Computed values

V2MnSi6 [C222, No. 21], double counting: fixed, kelvin: 600 by r2SCAN+DMFT at 600 K with a fixed double counting → minimum of the magnetic-ion character at the VBM and at the CBM (DMFT, 0 if gapless or if the gap is set by a wide band) 0.00 %
YCu4Si3 [P4/mmm, No. 123] by r2SCAN meta-GGA → wavelength of the reflectance dip 520 nm, minimum reflectance of the dip 37 %
Zr3PdPt2ZnAl2 [Amm2] by r2SCAN meta-GGA → density of states at the Fermi energy 0.51 per eV per atom
Bi2NiOsO8 [P-1, No. 2] by r2SCAN+U → abs(CQ) for Ni 34.1 MHz, highest-frequency Ni NQR line 17.2 MHz
YAg6Al2 [P4/mmm, No. 123] by r2SCAN meta-GGA → 4d-projected local density of states at the Fermi level per eV per yttrium atom 1.10, 4d-projected local density of states at the Fermi level per eV per silver atom 0.054, 3p-projected local density of states at the Fermi level per eV per aluminum atom 0.56
Ba2Au6SnSb [C2/m, No. 12] by r2SCAN meta-GGA → optical absorption per unit volume of a small spherical particle in water between 400 and 700 nm 25 μm²/μm³, optical absorption per unit volume of a small spherical particle in water between 700 and 1350 nm 5.1 μm²/μm³
La2Pt3AlGe4 [P-4m2] by r2SCAN meta-GGA → main component Vzz of the EFG tensor at La 5.59 ×10²¹ V/m², η of the EFG at La 0.33, abs(CQ) for La 27.9 MHz, highest-frequency La NQR line 5.90 MHz, main component Vzz of the EFG tensor at Al -2.00 ×10²¹ V/m², η of the EFG at Al 0.00
C16H12N4O22Rb2U [P-1] by r2SCAN + spin-orbit coupling → VB spin splitting 0.00 meV, valence-band spin-splitting coefficient α 0.00 eV Å, conduction band spin-splitting energy 0.00 meV, spin-splitting coefficient α for conduction electrons 0.00 eV Å
Na3AlTe3 [P2_1/c, No. 14] by r2SCAN+rVV10 → shortest Al–Te bond length 2.57 Å, shortest Na–Te bond length 3.08 Å
AgCuIn2Te4 [I-4, No. 82] by r2SCAN + spin-orbit coupling (remark: The undoped crystal's own electrons and holes change the coefficient by 10 μV/K or more up to 10¹⁸ per cm³ at 600 K and up to 10¹⁹ at 900 K, and the second set's often at heavier doping and lower temperature too. Those values, of which some even have their sign reversed, hang on the gap, and on giving electrons and holes the same relaxation time. r2SCAN usually makes a gap too narrow. HSE06 gives these bands a gap of 0.75 eV) → undoped Seebeck coefficient α at 300 K (scattering rate ∝ DOS) -464 uV/K, undoped Seebeck coefficient α at 600 K (scattering rate ∝ DOS) -222 uV/K, undoped Seebeck coefficient α at 900 K (scattering rate ∝ DOS) -150 uV/K
ordered Ga0.125Al0.875N [Cm, No. 8], missing N atom (v_N), site 4b at 0.15 0.25 0.17 by HSE06 hybrid DFT (remark: further charges may be stable) → (2-/-) double acceptor level above the valence band 5.17 eV, (2-/-) double acceptor level below the conduction band 0.06 eV
GeVF4 [Pmn2_1, No. 31] by r2SCAN+U → V/N 13.8 Å^3/atom
YTi2Rh4Al [R-3m] by r2SCAN meta-GGA → main component Vzz of the EFG tensor at Al -1.29 ×10²¹ V/m², η of the EFG at Al 0.00, abs(CQ) for Al 4.58 MHz, highest-frequency Al NQR line 1.37 MHz
maricite NaNiPO4 by r2SCAN+U shifted to the HSE06 gap → index of refraction along a at a wavelength of 589 nm 1.71, index of refraction for b-polarized light (589 nm) 1.73, refractive index at 589 nm for light polarized along c 1.72
Na5AuCl4 [I4/mmm, No. 139] by r2SCAN+rVV10 shifted to the HSE06 gap → n⊥c (λ = 589 nm) 2.01, refractive index at 589 nm for light polarized along c 1.85
C22H32N4O4 [P-1, No. 2] by r2SCAN+rVV10 → average QTAIM charge of C 0.24 e, average QTAIM charge of H 0.15 e, average QTAIM charge of O -1.26 e, average QTAIM charge of N -1.25 e
CeI2F [P6_3/mmc, No. 194] by r2SCAN+rVV10 → shortest Ce–F bond length 2.45 Å, shortest Ce–I bond length 3.30 Å
Sc2Al3N5 [Imm2], S substituting for N (next to 4 Al), 1 in 25 by r2SCAN meta-GGA → substitutional energy 1.81 eV
Pd6AlBi [Amm2, No. 38] by r2SCAN meta-GGA → formation energy from the elements -0.44 eV atom⁻¹
LiCuInAlSe4 [I-4, No. 82] by DFT (PBEsol) → bulk modulus 50 GPa
CrNb5O6 [P4/mmm, No. 123], double counting: following, bands: pbesol, kelvin: 600 by PBEsol+DMFT at 600 K, paramagnetic → energy gap from paramagnetic DMFT 0.0 eV, long-lived local magnetic moment (DMFT) 2.93 μB, DMFT local moment μ_loc (instantaneous) 3.29 μB
YPtNi [Imma, No. 74] by HSE06 hybrid DFT → mean density of states in a window of roughly ±0.2 eV centred on EF 0.381 states/eV per atom
ScMg3Pd6 [P2_1/m, No. 11] by r2SCAN meta-GGA → main component Vzz of the EFG tensor at Sc -0.92 ×10²¹ V/m², η of the EFG at Sc 0.71, abs(CQ) for Sc 4.87 MHz, highest-frequency Sc NQR line 0.987 MHz
CsRb3Cl4 [Pm-3m] by r2SCAN+rVV10 → electron density-of-states effective mass 0.43 mₑ, electron effective density of states (Nc) at 300 K 7.1e+18 cm^-3, energy separation between the two lowest conduction bands 0.81 eV, mh* 1.8 mₑ, valence band DOS mass 14 mₑ, Nv at 300 K 1.3e+21 cm^-3
Mg6PdSn [P4/mmm, No. 123] by r2SCAN meta-GGA → 4d-projected local density of states at the Fermi level per eV per palladium atom 0.11, 5s-projected local density of states at the Fermi level per eV per tin atom 0.036, 5p-projected local density of states at the Fermi level per eV per tin atom 0.41
Ba3Ag2Al9 [Immm, No. 71] by r2SCAN meta-GGA → elastic stiffness C11 108 GPa, elastic stiffness C12 34.9 GPa, elastic stiffness C13 24.2 GPa, elastic stiffness C22 71.8 GPa, elastic stiffness C23 39.6 GPa, elastic stiffness C33 85.3 GPa
C2HK5N4 [P4/ncc, No. 130] by r2SCAN+rVV10 → averaged K self-IFC 42 N/m, averaged C self-IFC 834 N/m, averaged N self-IFC 444 N/m, averaged H self-IFC 25 N/m
ordered Sr0.5Ca0.5Al2O4 [Imm2, No. 44], at 600 K by r2SCAN meta-GGA → size of cubic forces relative to harmonic forces in per cent for classical thermal motion 21, four-phonon share of heat-carrying phonon scattering in per cent 22, percentage contribution of tunneling to thermal conductivity 36
Bi2O2ICl2 [P-1, No. 2] by r2SCAN+rVV10 → shear modulus G 15 GPa, Young's modulus 39 GPa
LaAgP2Se6 [P-31c] by r2SCAN+rVV10 → conduction-band effective mass 1.00 mₑ
Hf6ZnIn [P4/mmm] by r2SCAN meta-GGA → bulk modulus 110 GPa
HoIr2Si2 [I4/mmm, No. 139] by r2SCAN meta-GGA → avg. Im ε_inter for λ from 800 to 2500 nm 23